Simulation summary

Q: What does r2SCAN+rVV10 give for FeP$_3$N$_6$ in #137?
A: The E$_{form}$ is -0.43 eV per atom.

Q: What does r2SCAN give for chromium platinum germanide (CrPt$_5$Ge$_6$) in #11?
A: The net spin moment is 0.00 μ_B/atom.

Q: What does r2SCAN, intrinsic part, bands filled at 300 K give for nickel antimonide (Ni$_2$Sb$_3$) in #194?
A: The spin-Hall conductivity (SHC) at the r²SCAN level is 374 ħ/e S/cm and the r²SCAN intrinsic SHC for a spin current polarized along its flow direction is 73 ħ/e S/cm.

Q: What does r2SCAN give for Zr$_2$PtIn intermetallic in #123?
A: The mean Zr Bader volume is 15.7 Å3, the mean Pt Bader volume is 23.4 Å3 and the mean In Bader volume is 25.5 Å3.

Task: estimate the PBEsol + spin-orbit coupling result for BaCuIn$_2$Sn intermetallic in #107.
Answer: ⟨v_F²⟩^(1/2) 0.73 ×10⁶ m/s, logarithmic moment ω$_{ln}$ of the Eliashberg function 9.7 meV, coupling-weighted RMS phonon energy 12 meV, λ⟨ω²⟩ 56 meV², energy below which phonons contribute 50% of the EPC constant λ 10 meV and maximum phonon energy 23 meV

Task: estimate the r2SCAN+rVV10 with HSE06 band edges result for Er at the Ba position in BaMg$_2$Bi$_2$ intermetallic in #164 (in the growth that favours it most).
Answer: defect formation energy of the +1 charge state for E$_F$ at the valence band edge -0.10 eV and defect formation energy of the 0 charge state for E$_F$ at the valence band edge 1.02 eV

Task: estimate the r2SCAN+rVV10 result for radium mercury bromide (RaHgBr$_4$) in #141.
Answer: hole effective mass in the ab plane 3.6 m0 and hole effective mass along the c axis 3.8 m0

Q: What does r2SCAN+rVV10 give for Pb$_2$HgO$_2$I$_2$ in #12?
A: The E_above_hull is 0.0 meV/atom, the cohesive energy (E$_{coh}$) is 3.13 eV per atom, the ρ is 8.34 g/cm³ and the formation enthalpy with spin-orbit coupling is -0.823 eV per atom.

Q: What does PBEsol give for MgAlInHfO6 in R3?
A: The volume is 11.0 A^3/atom.

Task: estimate the r2SCAN result for potassium protactinium tantalum nitride (K$_4$Pa$_3$TaN$_8$) in #166.
Answer: E$_{form}$ -1.27 eV per atom

Q: What does RPA@PBEsol give for Hf$_2$TiRu intermetallic in #123 (remark: doubtful: it includes the strain energy of another functional's geometry)?
A: The E$_{form}$ is -0.32 eV per atom.

Task: estimate the r2SCAN result for Ni$_2$Cu$_3$Zn$_3$ intermetallic in #189.
Answer: ρλ product along the least favorable axis 11.1 ×10⁻¹⁶ Ω m²